Computed values

| Formula | Space group | Theory | Remark | Result |
|---|---|---|---|---|
| cubic Co$_{21}$Sc$_2$B$_6$ | Fm$\bar{3}$m, No. 225 | r²SCAN | - | phonon free energy at 50 K 50 meV/atom; phonon free energy at 100 K 48 meV/atom; phonon free energy at 200 K 37 meV/atom; phonon free energy at 298 K 18 meV/atom; phonon free energy at 600 K -83 meV/atom; phonon free energy at 1000 K -274 meV/atom |
| AgZnInF6 | P-31c | r²SCAN | - | m$_h$* (ab plane) 6.5 m₀; m$_h$* (∥ c) 5.1 m₀ |
| hexagonal Al$_5$InBa$_5$ | P$\bar{6}$m2, No. 187 | r²SCAN | - | B$_0$ 28 GPa |
| CaSb$_2$O$_6$(10$\bar{1}$2) with an Ag(100) overlayer | - | r2SCAN+rVV10 | - | shortest distance across the interface 2.21 Å; interface dipole -1.03 eV |
| amorphous Si95La5 oxide | - | r2SCAN+rVV10 | a learned potential made the glass; the cells have voids | density d 2.38 g/cm^3 |
| CoMn(PO4)2 | P21/m | r2SCAN+U | - | shear modulus G 48.1 GPa; Young's modulus of elasticity 116 GPa; Poisson's ratio 0.21; ρ$_{calc}$ 3.77 g/cm^3; bulk modulus B 66.6 GPa; A$_U$ 0.94 |
| Cs3Ti2Br9 | Cmc21 | HSE | - | computed minimum direct energy gap 2.31 eV |
| hexagonal TlMgY | P$\bar{6}$2m, No. 189 | HSE06 with spin–orbit coupling | - | intrinsic Seebeck coefficient along the a axis at room temperature -15 μV/K; intrinsic Seebeck coefficient along the a axis at 600 K -25 μV/K; intrinsic Seebeck coefficient along the a axis at 900 K -28 μV/K; thermopower S (undoped, c direction, 300 K) -34 μV/K; thermopower S (undoped, c direction, 600 K) -43 μV/K; thermopower S (undoped, c direction, 900 K) -34 μV/K |
| monoclinic HgAg$_4$Si$_2$S$_7$ | Cc, No. 9 | r²SCAN | - | effective electron mass m*$_e$ (∥ [101]) 0.23 m₀; electron mass parallel to the b-axis 0.31 m₀; effective mass of electrons at an angle of 26° to [10$\bar{1}$] 0.33 m₀ |
| Cu$_2$O(110) with a cubic CdS(110) overlayer | - | r2SCAN+rVV10 | - | shortest distance across the interface 2.14 Å |
| orthorhombic CrNbB$_3$ | Cmcm, No. 63 | r2SCAN with spin–orbit coupling | - | MAE/V 0.038 MJ/m³; magnetic anisotropy ΔE 0.011 meV per magnetic atom |
| tetragonal Pt$_3$NdB | P4mm, No. 99 | r2SCAN with spin–orbit coupling | The undoped crystal's own electrons and holes change the coefficient by 10 μV/K or more up to 10²¹ per cm³ at 300 K, up to 10²¹ at 600 K and up to 10²¹ at 900 K, and the second set's often at heavier doping and lower temperature too. Those values, of which some even have their sign reversed, hang on the overlap, and on giving electrons and holes the same relaxation time. r2SCAN can close a real gap. In the DFT code and without spin-orbit coupling, HSE06 gives these bands no gap | intrinsic Seebeck coefficient along the a axis at room temperature 0 μV/K; intrinsic Seebeck coefficient along the a axis at 600 K 0 μV/K; intrinsic Seebeck coefficient along the a axis at 900 K 1 μV/K; thermopower S (undoped, c direction, 300 K) -5 μV/K; thermopower S (undoped, c direction, 600 K) -10 μV/K; thermopower S (undoped, c direction, 900 K) -13 μV/K |